Calculated properties

At the r2SCAN meta-GGA level, Tb 3d in Os2TbSi2 in I4/mmm, No. 139 (reference: terbium, in space group 194) shows a core-level shift (CLS) of 0.39 eV, an initial-state BE shift of -0.26 eV and a screening correction to the initial-state core-level shift of 0.66 eV.